Simulation summary

Task: estimate the DFT (r2SCAN) result for AlGa$_3$Ir$_2$Sc$_2$ (space group Cm).
Answer: imaginary part of the interband dielectric function at 0.5 eV 48, imaginary part of the interband dielectric function at 0.75 eV 37, imaginary part of the interband dielectric function at 1 eV 32, imaginary part of the interband dielectric function at 1.25 eV 26, imaginary part of the interband dielectric function at 1.5 eV 21 and imaginary part of the interband dielectric function at 2 eV 16

Q: What does DFT (PBEsol) give for SnPbSSe (space group R3m) (at 3 GPa)?
A: The volume is 24.8 Å³ per atom.

Q: What does DFT (r2SCAN) give for Sc$_3$Se$_4$ (space group Cmmm)?
A: The heat of formation is -1.96 eV atom⁻¹.

Task: estimate the hybrid DFT (HSE06) result for AgPd2F5 (space group C2/m).
Answer: optical dielectric constant 3.23, index of refraction 1.80, linear birefringence 0.070, below-bandgap Fresnel reflectance 0.081 and electronic polarisability 11.7 Å³ per formula unit

Task: estimate the SevenNet-l3i5+D3(BJ) (machine-learned potential) result for Al$_3$B$_3$As$_4$Sb$_2$ (space group P3m1).
Answer: lowest optical phonon frequency at Γ (imaginary shown as negative) 33.68 cm-1

Q: What does r2SCAN+rVV10 give for CsO(011) (Immm) deposited on CaMg$_2$Sb$_2$(0001) (P$\bar{3}$m1)?
A: The work of separation per unit area is 0.44 J m-2, the closest atomic contact across the interface is 2.01 Å and the interfacial dipole energy is -2.12 eV.

Q: What does hybrid DFT (HSE06) give for InGa3AsSb3 (space group P3m1)?
A: The lowest optical phonon frequency at Γ (imaginary shown as negative) is 33.43 cm-1.

Task: estimate the DFT (r2SCAN) result for ZrPa$_2$Li$_3$Se$_6$ (space group C2/m).
Answer: net magnetization 0.00 Bohr magnetons per atom

Task: estimate the DFT (r2SCAN) result for a neutral Mg vacancy defect in ordered Mg$_{0.5}$Cd$_{0.5}$O (space group R$\bar{3}$m) (Mg-rich).
Answer: unrelaxed defect formation energy 9.53 eV

Q: What does HSE06 + SOC give for positive charge carriers (holes) in ordered Ge$_{0.125}$Si$_{0.875}$ (space group P$\bar{4}$3m)?
A: The thermopower at 600 K for a doping level of 1e+18 cm⁻³ is 593 μV K⁻¹, the thermopower at 600 K for a doping level of 1e+19 cm⁻³ is 396 μV K⁻¹, the thermopower at 600 K for a doping level of 1e+20 cm⁻³ is 210 μV K⁻¹ and the thermopower at 600 K for a doping level of 1e+21 cm⁻³ is 67 μV K⁻¹.

Q: What does DFT (r2SCAN) give for InAuRh$_2$ (space group P4/mmm)?
A: The unscreened plasma frequency is 4.52 eV, the root-mean-square Fermi velocity is 4.35 ×10⁵ m/s, the λ × ρ$_0$ is 12.0 ×10⁻¹⁶ Ω m², the plasma frequency along the direction where it is lowest is 4.49 eV, the largest intraband plasma frequency is 4.54 eV and the resistivity–mean free path product along the best axis is 11.6 ×10⁻¹⁶ Ω m².

Task: estimate the DFT (r2SCAN) result for LaNi (space group Pnma).
Answer: mean La Bader volume 24.1 Å^3 and mean Ni Bader volume 21.0 Å^3

Q: What does r2SCAN with HSE06 band edges give for a substitutional Mn impurity at the Sn site in stannite SnCdCu$_2$Se$_4$ (remark: further charges may be stable)?
A: The (2-/-) thermodynamic transition level above the valence band edge is 0.41 eV and the (2-/-) thermodynamic transition level below the conduction band edge is 0.19 eV.

Task: estimate the r2SCAN+rVV10 result for La2N (space group R-3m).
Answer: μ$_{0M}$ 0.13 T and spin polarization at the Fermi level -7 %

Q: What does r2SCAN+rVV10 give for amorphous Zr$_{0.86}$Ba$_{0.14}$O$_{1.86}$ (remark: a learned potential made the glass; this method failed its lab check; its conductivities tend to be low)?
A: The diffuson thermal conductivity (Allen-Feldman) at 300 K is 0.852 W m⁻¹ K⁻¹ and the D$_{th}$ at 300 K is 0.366 mm²/s.

Task: estimate the DFT (r2SCAN) result for InZn$_4$Ag$_3$Ba$_2$ (space group P$\bar{4}$m2).
Answer: imaginary part of the interband dielectric function at 3 eV 5.0 and imaginary part of the interband dielectric function at 5 eV 4.0

Task: estimate the DFT (r2SCAN) result for Ir$_2$SiO$_6$ (space group P2$_1$).
Answer: calculated density 8.67 g/cm3, formation energy ΔE$_{cp}$ relative to the most competing phases 86 meV atom⁻¹, atomization energy per atom 5.55 eV atom⁻¹ and Fermi-level density of states 0.29 per eV per atom

Task: estimate the DFT (r2SCAN) result for InBa$_2$O$_3$Br (space group P4/nmm).
Answer: theoretical E$_g$ (direct) 2.986 eV

Task: estimate the DFT (r2SCAN) result for Ga$_3$Au$_4$MgBa$_2$ (space group P$\bar{4}$m2).
Answer: 400–700 nm absorption cross section per volume of a sphere in water in the small-particle limit 23 μm²/μm³ and 700–1350 nm absorption cross section per volume of a sphere in water in the small-particle limit 5.2 μm²/μm³

Task: estimate the AK13 result for Zn$_2$HgPb$_2$Te$_5$ (space group R3m) (on the lattice of Cd2HgZn2Te5).
Answer: harmonic mean of the directional hole effective masses 0.874 m₀

Q: What does MACE-MPA-0 (machine-learned potential) give for ZnNi$_3$ (space group Pm$\bar{3}$m)?
A: The volume is 11.5 Å³ per atom.

Task: estimate the DFT (r2SCAN) result for GaRhMn (space group P3m1).
Answer: calculated density 9.00 g/cm3, formation energy ΔE$_{cp}$ relative to the most competing phases 25 meV atom⁻¹, atomization energy per atom 4.36 eV atom⁻¹ and Fermi-level density of states 0.30 per eV per atom

Q: What does hybrid DFT (HSE06) give for a Rb$_2$FrBr$_3$(10$\bar{1}$0) slab (space group P$\bar{3}$m1) (17.1 Å film)?
A: The theoretical E$_g$ (direct) is 3.929 eV.

Q: What does r2SCAN+rVV10 give for amorphous Ge$_{16}$Se$_{62}$Te$_{22}$ (remark: a learned potential made the glass; its conductivities tend to be high)?
A: The Cahill–Pohl κ$_{min}$ at 300 K is 0.24 W m⁻¹ K⁻¹, the κ$_{min}$ (Cahill-Pohl, high-T limit) is 0.24 W m⁻¹ K⁻¹, the compressional wave velocity is 2.09 km/s and the shear-wave velocity V$_S$ is 1.14 km/s.